First-principles data

* tetragonal Ba1 In3 Zn1 (I-4m2, #119): r²SCAN abs(C_Q) for Zn 10.6 MHz, highest pure quadrupole resonance frequency of zinc 3.18 MHz
* monoclinic MnC6O2N6H8 (C2/m, #12): r2SCAN+rVV10 abs(C_Q) for O 10.7 MHz, highest pure quadrupole resonance frequency of oxygen 2.92 MHz
* tetragonal Bi2 Ca1 Ga1 (P4/mmm, #123): r2SCAN+rVV10 abs(C_Q) for Ga 9.92 MHz, highest pure quadrupole resonance frequency of gallium 4.96 MHz, main component V_zz of the EFG tensor at Bi 53.8 ×10²¹ V/m², EFG asymmetry parameter η at the Bi site 0.71, abs(C_Q) for Bi 549 MHz, highest pure quadrupole resonance frequency of bismuth 87.7 MHz
* tetragonal Ge2 Hf1 Zn1 (P4/nmm, #129): r²SCAN abs(C_Q) for Zn 0.211 MHz, highest pure quadrupole resonance frequency of zinc 0.063 MHz
* hexagonal Ca3 In2 Mg3 (P-62m, #189): r²SCAN abs(C_Q) for Mg 7.95 MHz, highest pure quadrupole resonance frequency of magnesium 2.35 MHz, main component V_zz of the EFG tensor at In 4.96 ×10²¹ V/m², EFG asymmetry parameter η at the In site 0.00, abs(C_Q) for In 92.6 MHz, highest pure quadrupole resonance frequency of indium 15.4 MHz
* tetragonal La2 Mg1 Pt4 Zn3 (P-4m2, #115): r²SCAN abs(C_Q) for Mg 0.606 MHz, highest pure quadrupole resonance frequency of magnesium 0.182 MHz
* cubic Ba1 Ge1 Ni1 (P213, #198): r²SCAN abs(C_Q) for Ni 5.47 MHz, highest pure quadrupole resonance frequency of nickel 2.74 MHz, main component V_zz of the EFG tensor at Ge 11.2 ×10²¹ V/m², EFG asymmetry parameter η at the Ge site 0.00, abs(C_Q) for Ge 53.1 MHz, highest pure quadrupole resonance frequency of germanium 8.85 MHz
* CsCuCm2S4 (Cmcm): r2SCAN+rVV10 abs(C_Q) for Cu 14.5 MHz, highest pure quadrupole resonance frequency of copper 7.41 MHz
* rhombohedral Fe9 Ti2 Zr1 (R-3m, #166): r²SCAN abs(C_Q) for Ti 1.64 MHz, highest pure quadrupole resonance frequency of titanium 0.351 MHz
* triclinic C3H11ClNOP (P-1, #2): r2SCAN+rVV10 abs(C_Q) for Cl 4.99 MHz, highest pure quadrupole resonance frequency of chlorine 2.55 MHz
* tetragonal Al1 B1 Cu2 S4 (I-4, #82): r²SCAN abs(C_Q) for B 0.021 MHz, highest pure quadrupole resonance frequency of boron 0.011 MHz, main component V_zz of the EFG tensor at S 9.27 ×10²¹ V/m², EFG asymmetry parameter η at the S site 0.51, abs(C_Q) for S 15.6 MHz, highest pure quadrupole resonance frequency of sulfur 8.10 MHz
* orthorhombic In1 Pt2 Zr1 (Pmmn, #59): r²SCAN abs(C_Q) for In 99.4 MHz, highest pure quadrupole resonance frequency of indium 16.5 MHz